1. Ba3P2O2Se6 [P-3m1], -1.5% biaxial strain in the (0001) plane: HSE06 hybrid DFT computed E_g 1.92 eV
2. BaPt2P2 [I4/mmm]: r2SCAN meta-GGA average Bader volume of Ba 24.6 Å³, average Bader volume of Pt 22.7 Å³, average Bader volume of P 17.1 Å³
3. ordered BaTe0.5Se1.5 [Immm, No. 71]: HSE06 + spin-orbit coupling undoped electrical conductivity over relaxation time at 300 K 270 ×10¹⁸ per Ω m s, undoped electrical conductivity over relaxation time at 600 K 260 ×10¹⁸ per Ω m s, undoped electrical conductivity over relaxation time at 900 K 260 ×10¹⁸ per Ω m s
4. GdBiTe3 [R3m]: r2SCAN+rVV10 exfoliation energy (E_exf) 21.6 meV/Å², per-atom exfoliation energy 72 meV per atom, vacuum level difference between the two sides of the monolayer 1.12 eV, single-layer thickness (outermost atoms, center to center) 7.35 Å, monolayer strain on release from the crystal 0.2 %
5. KSrVCl6 [P-31c, No. 163]: r2SCAN + spin-orbit coupling spin-only saturation magnetization μ₀M_s 0.09 T
6. Tl3AgU2Se6 [C2/m, No. 12]: r2SCAN+rVV10 magnetisation μ_0M 0.14 T, spin polarization of the density of states at the Fermi level 100 %
7. TiVO4 [C2/m, No. 12], (001) face, O-terminated, with VO beneath, from the bulk band edges: HSE06 hybrid DFT surface ionisation energy 8.20 eV
8. Fe6RhGaN2 [R-3m, No. 166]: r2SCAN meta-GGA compression modulus 179 GPa
9. BiSbTe [Pnma, No. 62], T/K = 600: r2SCAN+rVV10 median velocity of phonons carrying heat along the worst-conducting direction 0.86 km/s, median lifetime of the phonons responsible for heat conduction along the hardest heat-flow direction 12 ps
10. lithium metagermanate [Cmc2_1, No. 36], T/K = 600: r2SCAN meta-GGA phonon thermal conductivity 6.0 W/(m·K), lattice thermal conductivity without isotope scattering 6.0 W/(m·K), phonon thermal conductivity for a grain size of 100 nm 4.5 W/(m·K), lattice heat diffusivity 1.7 mm²/s, ρc_v 3.55 MJ/(m³ K), heat-capacity-weighted mean anharmonic linewidth relative to frequency (%) 3.7
11. Rb2NpO2Br4 [C2/m, No. 12]: HSE06 hybrid DFT computed minimum direct band gap 2.73 eV
12. YIrAl [Pbcm, No. 57]: r2SCAN meta-GGA resistivity × MFP, worst axis 43.1 ×10⁻¹⁶ Ω m²